We ran HISS on Na3TaSe3S (Cm, #8) and found that its hole mass (harmonic mean over directions) is 1.696 m_e and its energy of mixing from Na3TaS4 and Na3TaSe4 in the I-42m structure is -0.115 meV/atom.
When intermetallic SrAuSn (Pnma, #62) is calculated with DFT (r2SCAN), the unscreened plasma energy of free electrons is 2.41 eV, the least unscreened plasma energy over polarisations is 1.34 eV, the lowest plasmon is 11.65 eV, the sunlight absorbed by an opaque piece is 50 %, the daylight through a 10 nm film is 23 % and the width of hyperbolic range is 0.00 eV.
We ran r2SCAN+rVV10 on a learned potential's paths on vacancy-mediated copper self-diffusion in barium yttrium copper telluride BaYCuTe3 (Cmcm, #63) (ion charge: 1, path: the easiest) and found that its migration barrier is 1.39 eV.
We ran DFT (r2SCAN) on Nd3Ga5SiO14 (P3, #143) and found that its lattice thermal conductivity along a at 300 K by the Boltzmann equation in r2SCAN is 0.93 W/(m K), its lattice thermal conductivity along b at 300 K by the Boltzmann equation in r2SCAN is 0.93 W/(m K), its lattice thermal conductivity along c at 300 K by the Boltzmann equation in r2SCAN is 1.33 W/(m K), its free path beyond which half of the heat is carried at 300 K by the Boltzmann equation in r2SCAN is 0.9 nm, its mean lattice thermal conductivity with one isotope of each element at 300 K by the Boltzmann equation in r2SCAN is 1.06 W/(m K) and its share of the heat-carrying phonons' scattering that is by four-phonon collisions at 300 K by the Boltzmann equation in r2SCAN is 28.9 %.
When intermetallic TmAu2 (I4/mmm, #139) is calculated with DFT (r2SCAN), the states at Fermi level with spin-orbit coupling is 0.32 per eV per atom.
When intermetallic Y2Rh3PdIn2 (P3m1, #156) is calculated with DFT (r2SCAN), the electrons per atom (filled shells, In 5s) is 1.2, the band centre from the Fermi level (filled shells, In 5s) is -6.08 eV, the electrons per atom (filled shells, In 5p) is 2.0 and the band centre from the Fermi level (filled shells, In 5p) is -2.96 eV.
When Fe4Co3 (R-3m) is calculated with DFT (r2SCAN), the absorption of a small sphere in water (400 to 700 nm) is 15 μm²/μm³ and the absorption of a small sphere in water (700 to 1350 nm) is 5.0 μm²/μm³.
We ran DFT (r2SCAN) on intermetallic TaMn3Rh4 (P4/mmm, #123) and found that its interband ε2 (0.5 eV) is 30, its interband ε2 (0.75 eV) is 30, its interband ε2 (1 eV) is 37, its interband ε2 (1.25 eV) is 42, its interband ε2 (1.5 eV) is 39 and its interband ε2 (2 eV) is 26.
We ran HSE06+SOC on ordered Hg0.5Cd0.5S (R3m, #160) and found that its undoped conductivity over relaxation time (a, 600 K) is 0.00012 ×10¹⁸ per Ω m s, its undoped conductivity over relaxation time (a, 900 K) is 0.0079 ×10¹⁸ per Ω m s, its undoped conductivity over relaxation time (c, 600 K) is 0.00010 ×10¹⁸ per Ω m s and its undoped conductivity over relaxation time (c, 900 K) is 0.0068 ×10¹⁸ per Ω m s.
We ran hybrid DFT (HSE06) on the thallium cerium plutonium sulfide Tl2CePuS4 (P2/m, #10) and found that its theoretical least direct gap is 2.63 eV.
When Tl2Ag2TeS4 (C2/m, #12) is calculated with hybrid DFT (HSE06), the theoretical least direct gap is 0.87 eV, the theoretical band gap with spin-orbit coupling is 0.50 eV and the theoretical least direct gap with spin-orbit coupling is 0.84 eV.
We ran HSE06+SOC on electrons in barium zinc antimonide BaZn2Sb2 (Pnma, #62) and found that its Seebeck coefficient at 300 K (doping 1e+18 per cm³) is -70 μV/K, its Seebeck coefficient at 300 K (doping 1e+19 per cm³) is -162 μV/K and its Seebeck coefficient at 300 K (doping 1e+20 per cm³) is -58 μV/K.